Computed values

formula & space group & system & method & remark & result \\
\hline
NbAlC & P4/nmm & neutral carbon-site vacancy (VC), 48-atom simulation cell & PBEsol+DMFT & - & maximum long-time d-shell magnetic moment in the paramagnetic phase 0.094 Bohr magnetons; largest equal-time local magnetic moment of any d shell 1.710 Bohr magnetons \\
Mn$_2$SnSe$_4$ & P2/m & - & PBEsol+DMFT & - & maximum long-time d-shell magnetic moment in the paramagnetic phase 4.801 Bohr magnetons; largest equal-time local magnetic moment of any d shell 4.822 Bohr magnetons \\
NaNiO2 & Pmmn & (100) surface, 8.4 Å film & PBEsol+DMFT & - & maximum long-time d-shell magnetic moment in the paramagnetic phase 1.852 Bohr magnetons; largest equal-time local magnetic moment of any d shell 1.896 Bohr magnetons \\
MnFePtNi$_3$ & Pmmm & (1,1) superlattice & PBEsol+DMFT & - & maximum long-time d-shell magnetic moment in the paramagnetic phase 3.364 Bohr magnetons; largest equal-time local magnetic moment of any d shell 3.563 Bohr magnetons \\
Hf$_4$Mo & C2/m & - & PBEsol+DMFT & - & maximum long-time d-shell magnetic moment in the paramagnetic phase 0.119 Bohr magnetons; largest equal-time local magnetic moment of any d shell 1.733 Bohr magnetons; mass enhancement m*/m 1.025 \\
Ti$_2$Co$_7$ & C2/m & - & PBEsol+DMFT & - & maximum long-time d-shell magnetic moment in the paramagnetic phase 0.595 Bohr magnetons; largest equal-time local magnetic moment of any d shell 1.616 Bohr magnetons; mass enhancement m*/m 1.850 \\
Sc2VZn & P4/mmm & - & PBEsol+DMFT & not the ground state & maximum long-time d-shell magnetic moment in the paramagnetic phase 1.684 Bohr magnetons; largest equal-time local magnetic moment of any d shell 2.541 Bohr magnetons; mass enhancement m*/m 1.982 \\
CsRbCu2F6 & I422 & - & PBEsol+DMFT & - & maximum long-time d-shell magnetic moment in the paramagnetic phase 0.955 Bohr magnetons; largest equal-time local magnetic moment of any d shell 0.981 Bohr magnetons \\
Cr$_2$TiTe$_2$Se$_2$ & Cm & (1,1) superlattice & PBEsol+DMFT & - & maximum long-time d-shell magnetic moment in the paramagnetic phase 3.857 Bohr magnetons; largest equal-time local magnetic moment of any d shell 4.007 Bohr magnetons \\
Cr$_2$NiCu & P4/mmm & - & PBEsol+DMFT & - & maximum long-time d-shell magnetic moment in the paramagnetic phase 0.638 Bohr magnetons; largest equal-time local magnetic moment of any d shell 2.162 Bohr magnetons; mass enhancement m*/m 1.610 \\
MnCoZn$_4$ & P4/mmm & - & PBEsol+DMFT & - & maximum long-time d-shell magnetic moment in the paramagnetic phase 2.784 Bohr magnetons; largest equal-time local magnetic moment of any d shell 3.094 Bohr magnetons \\
KRuO$_3$ & P2$_1$/m & - & PBEsol+DMFT & - & maximum long-time d-shell magnetic moment in the paramagnetic phase 0.762 Bohr magnetons; largest equal-time local magnetic moment of any d shell 1.736 Bohr magnetons; mass enhancement m*/m 2.033 \\